[hybrid DFT (HSE06)] Si₂BP [I4̄2d, No. 122]: conventional cell volume (16 atoms) = 241.9 Å³
[r2SCAN+SOC] SrAl₂ [I4₁/amd, No. 141]: cell volume (Z = 4) = 330.9 Å³, volume per atom = 27.58 Å³
[WC] NaInSe2 [P-6m2]: unit cell volume (4 atoms) = 104.8 Å³
[DFT (r2SCAN)] LuHfNO2 [Imma]: volume of the conventional unit cell = 253.1 Å³, number of formula units Z = 4